{"compound": "NiFe", "space_group": "I41/amd", "method": "PBEsol", "total magnetic moment [μB per formula unit]": 3.23}
{"compound": "NiPd5P", "space_group": "P4/mmm", "method": "r2SCAN", "total magnetic moment [μB per formula unit]": 0.00}